DFT results

Calculations on ordered Ga₀.₅Al₀.₅Sb in Pmm2 with r2SCAN+D3(BJ)-ATM (remark: doubtful) yield a mean electron effective mass of 0.15 electron masses. With DFT-r2SCAN, we obtain for AmBa₂O₆Zr in P4/mmm a mean electron effective mass of 2.10 electron masses. With HLE17, we obtain for Sn2GeSeTe2 in P3m1 a mean electron effective mass of 0.25 electron masses. Calculations on MgYCuP2 in P3m1 with vdW-DF2 yield a mean electron effective mass of 0.54 electron masses. Calculations on SrMoSe4 in I41/amd with TASK yield a mean electron effective mass of 0.63 electron masses. With r2SCAN+rVV10, we obtain for Ba₆Br₃NP₂ in C2/m a mean electron effective mass of 0.60 electron masses. Calculations on Ce₂Li₃PuS₆ in C2/m with DFT-r2SCAN yield a mean electron effective mass of 20.00 electron masses. With TASK, we obtain for B5PAs3Sb in R3m (+1% biaxial strain in the (0001) plane, other dimensions held) a mean electron effective mass of 0.31 electron masses. Calculations on C₆H₆S₆ in P2₁/c with r2SCAN+rVV10 yield a mean electron effective mass of 1.70 electron masses. With DFT-r2SCAN, we obtain for Rb2AuI in P4/mmm a mean electron effective mass of 0.41 electron masses. With DFT (LDA), we obtain for β-cristobalite SiO2 in I-42d (-2.4% biaxial strain in the (100) plane) a mean electron effective mass of 0.60 electron masses. Experimentally, SiO2 (amorphous) has an electron mass of 0.5 m_e (film, tunnelling effective mass, thermally grown thin oxide, Fowler-Nordheim tunnelling). Calculations on As₃NpZn₃ in R3̄ with DFT-r2SCAN yield a mean electron effective mass of 0.39 electron masses. With DFT (LDA), we obtain for Ba₂BiNbO₆ in C2/m a mean electron effective mass of 0.45 electron masses. With DFT-r2SCAN, we obtain for Ba₈O₁₄PtSi₂ in C2/m a mean electron effective mass of 4.70 electron masses. With optB86b-vdW, we obtain for As₂B₄InPSb₂ in P1 (remark: doubtful) a mean electron effective mass of 0.39 electron masses. With r2SCAN+rVV10, we obtain for Cd3PCl3 in P-3m1 a mean electron effective mass of 0.28 electron masses. With DFT-PBEsol, we obtain for Ge₂Pb₃SeTe₄ in R3m a mean electron effective mass of 0.11 electron masses. With DFT (LDA), we obtain for ordered AlAs₀.₂₅Sb₀.₇₅ in Pmm2 a mean electron effective mass of 0.20 electron masses. Calculations on Sr4OI6 in P63mc with r2SCAN+rVV10 yield a mean electron effective mass of 0.92 electron masses. With r2SCAN+U, we obtain for Fe₃MnO₅ in Cmcm a mean electron effective mass of 9.90 electron masses. With WC, we obtain for Se₂TlY in P6₃/mmc a mean electron effective mass of 0.39 electron masses. With r2SCAN+D3(BJ)-ATM, we obtain for Ca₃Nb₂O₈ in C2/m a mean electron effective mass of 0.68 electron masses. With r2SCAN+rVV10, we obtain for C₁₇H₂₀Br₂O in P2₁ a mean electron effective mass of 42.00 electron masses. With DFT-r2SCAN, we obtain for Pb₅Se₂Sn₂Te₅ in R3m (remark: doubtful) a mean electron effective mass of 0.14 electron masses. Calculations on Ruddlesden-Popper O₄SnSr₂ in I4/mmm (at p = 6 GPa) with DFT-r2SCAN yield a mean electron effective mass of 0.37 electron masses. With PBEsol+D3, we obtain for a 2D slab of AlGaSSe in P3m1 (layer count 1) a mean electron effective mass of 0.49 electron masses. With r2SCAN+rVV10, we obtain for Cl₆In₂LaNa in R3 a mean electron effective mass of 8.70 electron masses. Calculations on AgCdPS₄ in I4̄ with DFT (LDA) yield a mean electron effective mass of 0.25 electron masses. Calculations on ordered In₀.₅Ga₀.₅I in R3̄m with r2SCAN+rVV10 yield a mean electron effective mass of 0.29 electron masses. With r2SCAN+U+rVV10, we obtain for Cl₂F₅Mn₂Tl₃ in I4/mmm a mean electron effective mass of 0.58 electron masses. Calculations on GdNbO4 in I41/a with DFT-r2SCAN yield a mean electron effective mass of 1.94 electron masses. Calculations on K₂MgS₄U in P2/m with r2SCAN+rVV10 yield a mean electron effective mass of 3.40 electron masses.